| formula | space group | system | functional | result |
|---|---|---|---|---|
| monoclinic Ca1 Cl6 Cs1 Mn1 | No. 5 | selenium substituting for chlorine (SeCl) (site 1 of 3), 1 of 18 replaced | GW (G0W0 from r2SCAN) | calculated gap between filled and empty levels 1.711 eV |
| α-PbO2-type stannic oxide | - | molybdenum substituting for tin (MoSn), 1 of 8 replaced | revPBE0 | calculated gap between filled and empty levels 2.044 eV; net spin moment of the cell 2 μB; largest spin moment on one atom 1.270 μB |